KBaI3 (space group Pnma) | PET-OMat-S+D3(BJ) (machine-learned potential) | unit cell volume (20 atoms) 950.5 Å³